Ca<sub>2</sub>Ir<sub>3</sub>Np (space group R-3m) by r2SCAN → reflectivity for light of wavelength 450 nm 52 %, reflectivity for light of wavelength 550 nm 52 %, reflectivity for light of wavelength 633 nm 50 %, reflectivity for light of wavelength 650 nm 51 %
Os<sub>3</sub>Si<sub>2</sub>V<sub>2</sub> (space group R3m) by r2SCAN → reflectivity for light of wavelength 450 nm 58 %, reflectivity for light of wavelength 550 nm 57 %, reflectivity for light of wavelength 633 nm 55 %, reflectivity for light of wavelength 650 nm 55 %
CHfNb (space group Pmn2<sub>1</sub>) by r2SCAN → reflectivity for light of wavelength 450 nm 43 %, reflectivity for light of wavelength 550 nm 44 %, reflectivity for light of wavelength 633 nm 47 %, reflectivity for light of wavelength 650 nm 47 %
Lu<sub>3</sub>Pd<sub>5</sub> (space group Cmcm) by r2SCAN → reflectivity for light of wavelength 450 nm 47 %, reflectivity for light of wavelength 550 nm 48 %, reflectivity for light of wavelength 633 nm 52 %, reflectivity for light of wavelength 650 nm 53 %
MoW<sub>2</sub> (space group C2/m) by r2SCAN → reflectivity for light of wavelength 450 nm 53 %, reflectivity for light of wavelength 550 nm 56 %, reflectivity for light of wavelength 633 nm 57 %, reflectivity for light of wavelength 650 nm 57 %
IrS<sub>6</sub>Ti<sub>3</sub> (space group R-3) by r2SCAN → reflectivity for light of wavelength 450 nm 33 %, reflectivity for light of wavelength 550 nm 34 %, reflectivity for light of wavelength 633 nm 43 %, reflectivity for light of wavelength 650 nm 43 %
Au<sub>3</sub>BiIn<sub>4</sub>Sr<sub>2</sub> (space group P-4m2) by r2SCAN → reflectivity for light of wavelength 450 nm 55 %, reflectivity for light of wavelength 550 nm 56 %, reflectivity for light of wavelength 633 nm 60 %, reflectivity for light of wavelength 650 nm 62 %
FeMn<sub>2</sub>V<sub>3</sub> (space group P4/mmm) by r2SCAN → reflectivity for light of wavelength 450 nm 48 %, reflectivity for light of wavelength 550 nm 49 %, reflectivity for light of wavelength 633 nm 49 %, reflectivity for light of wavelength 650 nm 48 %
Au<sub>4</sub>LaMg<sub>2</sub>Y (space group R-3m) by r2SCAN → reflectivity for light of wavelength 450 nm 41 %, reflectivity for light of wavelength 550 nm 60 %, reflectivity for light of wavelength 633 nm 66 %, reflectivity for light of wavelength 650 nm 67 %
Ga<sub>4</sub>LaSc<sub>3</sub> (space group Pmma) by r2SCAN → reflectivity for light of wavelength 450 nm 58 %, reflectivity for light of wavelength 550 nm 57 %, reflectivity for light of wavelength 633 nm 56 %, reflectivity for light of wavelength 650 nm 57 %
GaSc<sub>4</sub>SeTe<sub>2</sub> (space group P2/m) by r2SCAN → reflectivity for light of wavelength 450 nm 34 %, reflectivity for light of wavelength 550 nm 34 %, reflectivity for light of wavelength 633 nm 38 %, reflectivity for light of wavelength 650 nm 38 %